rhombohedral Zn3Cd2S2Te3 (space group R3m), (0001) plane strained biaxially by +2.4% / HSE06 / computed energy band gap 1.10 eV
NaAgBi2S4 (space group I-4m2) / HSE06 / computed energy band gap 0.93 eV